According to GW (G0W0@r²SCAN), NbLaBa₂O₆ (C2/m) has a calculated minimum direct band gap of 5.05 eV, a quasiparticle renormalization factor Z at the VBM of 0.75, a quasiparticle renormalization factor Z at the CBM of 0.80, a calculated Eg (with SOC) of 4.94 eV and a calculated SOC-corrected minimum direct gap of 5.05 eV. At the r2SCAN meta-GGA level, Al₃Ag₄MgY₂ (P4̄m2) shows a width of the photon-energy range with hyperbolic dispersion of 0.00 eV and a ⟨ε2^inter⟩ (800–2500 nm) of 28. At the r2SCAN meta-GGA level, As diffusing interstitially in indium(III) oxide (Ia3̄) (bixbyite, charge state +3) shows an energy barrier for three-dimensional migration of 1.62 eV. At the HSE06 hybrid DFT level, a P-site vacancy in Sn₂HgMgP₄ (I4̄) shows a charge-state transition level (+1/0) referenced to the VBM of 0.65 eV, a charge-state transition level (+1/0) under the CBM of 0.70 eV, a charge-state transition level (0/−1) referenced to the VBM of 0.90 eV and a charge-state transition level (0/−1) under the CBM of 0.45 eV. According to r2SCAN meta-GGA, GaIrNiZr (I4̄m2) has a shear modulus G of 42.6 GPa, a Young's modulus of 119 GPa, a Poisson's ratio (μ) of 0.40, a theoretical density of 11.4 g cm⁻³, a modulus of hydrostatic compression of 191 GPa and an A^U of 7.8. According to r2SCAN meta-GGA, Au₇GeBi₂ (P4̄m2) has a DOS at the Fermi level (SOC included) of 0.42 per eV per atom. At the r²SCAN+rVV10 level, Fd3̄m Fe₃O₄(100)/Im3̄m Na(100) shows an interfacial work of separation of 1.81 J m⁻², a minimum atom–atom distance between film and substrate of 2.19 Å and a work function of Fe₃O₄ minus that of Na of 2.19 eV. At the r2SCAN meta-GGA level, In₂Ag₉Ba₃ (Immm) shows a width of the photon-energy range with hyperbolic dispersion of 0.00 eV and a ⟨ε2^inter⟩ (800–2500 nm) of 42. According to CCSD(T) embedded in RPA+, the Si–vacancy pair moving on the Ga sublattice in gallium(III) arsenide (zinc-blende, charge state -2) (remark: this method missed its lab check) has a migration barrier in all three dimensions of 2.45 eV. According to r²SCAN+U, dysprosium manganite (P6₃cm) has a Mn–O nearest-neighbor distance of 1.87 Å and a Dy–O nearest-neighbor distance of 2.27 Å. According to r2SCAN meta-GGA, cobalt monoboride (Pnma) has a net magnetization of 0.0 μB/atom. According to r²SCAN with HSE06 band edges, a H interstitial defect in silver metaphosphate (P2₁/c) (under the most favorable growth conditions for the defect) has an E_form at the VBM (q = +1) of -0.88 eV and an E_form at the VBM (q = -1) of 4.49 eV. According to r²SCAN with the coupling to phonons, In₂Sr₃Ge (Cmcm) has a Sommerfeld coefficient γ (r2SCAN, SOC-corrected where applicable) of 7.53 mJ/(mol K²). According to r²SCAN+U, Ca2MnF6 (P42/mnm) has a paramagnetic Curie temperature θp of 0.25 K. According to r2SCAN meta-GGA, SnNi₁₀Sb (C2/m) has a density of states within about 0.4 eV of the Fermi energy of 1.315 states/eV per atom, a Γ-point frequency of the computational cell's topmost phonon branch of 284.8 cm^-1 and a ΔH_mix relative to Ni₅Sb (Cmmm) and Ni₅Sn (Cmmm) of 6.827 meV atom⁻¹. At the r²SCAN+U level, V₃CoO₈ (P1) shows a principal component of the electric field gradient at the cobalt site of -8.17 ×10²¹ V/m², a Co-site field-gradient asymmetry parameter of 0.09, a magnitude of the Co quadrupole coupling constant of 82.9 MHz and a highest ν_NQR(Co) of 17.8 MHz.